First-principles data

| compound | space group | system | functional | remark | result |
|---|---|---|---|---|---|
| PuLiKS₃ | Cmcm, no. 63 | - | r2SCAN | - | main component Vzz of the EFG tensor at K 0.41 ×10²¹ V/m²; K quadrupolar asymmetry parameter ηQ 0.55; K quadrupolar coupling constant CQ (absolute value) 0.597 MHz; max. NQR freq. (K) 0.313 MHz; main component Vzz of the EFG tensor at Li -0.054 ×10²¹ V/m²; Li quadrupolar asymmetry parameter ηQ 0.83 |
| cubic double perovskite WMgBa₂O₆ | - | V_Mg center | HSE06 | further charges may be stable | charge-state transition level (-2/+3) referenced to the VBM 1.08 eV; charge-state transition level (-2/+3) under the CBM 3.24 eV |
| AlInHgTe₄ | I4̄, no. 82 | - | HLE17 | - | hole effective mass (harmonic mean over directions) 0.319 m_e |
| La4Zn3Si5 | P-6m2 | - | r2SCAN | - | ε1 at 633 nm 2.4; imaginary dielectric function ε2(633 nm) 19 |
| V₂O₃F₃ | P1, no. 1 | - | r2SCAN+U | - | energy above hull (E_hull) 16 meV per atom; ρ 3.48 g/cm3 |
| ordered In₀.₅Al₀.₅As₀.₅Sb₀.₅ | R3m, no. 160 | Sn_Sb center (next to 1 Al and 3 In), 1 in every 8 substituted | HSE06 | doubtful | net magnetic moment of the simulation cell (spin only) 0.000 Bohr magnetons; largest single-site spin moment (m_max) 0.000 Bohr magnetons |
| CrNi6In | P4/mmm | - | r2SCAN | - | optical absorption per unit volume of a small spherical particle in water between 400 and 700 nm 14 μm²/μm³; optical absorption per unit volume of a small spherical particle in water between 700 and 1350 nm 2.9 μm²/μm³ |
| cementite (Fe₃C) | - | - | revTPSS | - | Fe spin magnetic moment ms 1.94 Bohr magnetons |
| GaCdON | Pca2₁, no. 29 | - | r2SCAN | - | elastic modulus c11 227 GPa; elastic modulus c12 123 GPa; elastic modulus c13 94.2 GPa; elastic modulus c22 244 GPa; elastic modulus c23 104 GPa; elastic modulus c33 232 GPa |
| Hf₂CoO₅ | Cmc2₁, no. 36 | - | r2SCAN+U | - | ΔHf -3.21 eV per atom |
| orthorhombic CrGdO₃ | - | for T = 600 K | r2SCAN+U | - | median phonon mean free path for heat conduction 43 nm; median group velocity of heat-carrying phonons 3.1 km s⁻¹; κ-weighted median phonon relaxation time 11 ps |
| VW4Cr5 | P4/mmm | - | r2SCAN | - | plasma frequency 4.74 eV; rms band velocity at the Fermi level 5.87 ×10⁵ m/s; λ × ρ0 14.3 ×10⁻¹⁶ Ω m²; lowest Drude plasma frequency 4.26 eV; maximum plasma energy ħω_p 4.96 eV; ρ × λ (best axis) 13.0 ×10⁻¹⁶ Ω m² |